YCoAlSi (Cmcm) was studied in PBEsol, where its volume of the unit cell (16 atoms) equals 267.4 Å³ and its volume per atom equals 16.71 Å³.
Zn₂GaNO₂ (Cmc2₁) was studied in PBEsol, where its volume of the unit cell (Z = 4) equals 280.2 Å³.
W₂Ir₃RhAl₂ (I4mm) was studied in r2SCAN, where its volume of the unit cell (Z = 2) equals 225.2 Å³.
Within r2SCAN, monoclinic double perovskite Sr₂MnTeO₆ is found to have a volume of the unit cell (20 atoms) of 258.6 Å³ and a volume per atom of 12.93 Å³.
Within LDA, PtZn₂ (Fm-3m) is found to have a volume of the unit cell (12 atoms) of 194.8 Å³ and a volume per atom of 16.23 Å³.
In2BP3 (I-4m2) was studied in PBEsol, where its volume of the unit cell (Z = 2) equals 240.1 Å³.
YPd (Cmcm) was studied in HSE06, where its volume of the unit cell equals 179.4 Å³ and its number of formula units Z equals 4.
alpha-PbO2-type GeO₂ was studied in PBEsol, where its volume of the unit cell equals 114.5 Å³, its number of formula units Z equals 4 and its volume per atom equals 9.538 Å³.
Within PBEsol, Ir₂AsPO₈ (Imm2) (remark: doubtful) is found to have a volume of the unit cell of 238.4 Å³ and a number of atoms in the cell of 24.
Within r2SCAN, Mg₃HfMn₂N₆ (C2/m) (remark: not the ground state) is found to have a volume of the unit cell (24 atoms) of 235.1 Å³.
Mg15Hf16GeN32 (P-4m2) was studied in r2SCANh, where its volume of the unit cell (64 atoms) equals 718.1 Å³.
ScF₃ (Pm-3m) was studied in PBEsol, where its volume of the unit cell equals 64.67 Å³ and its number of atoms in the cell equals 4.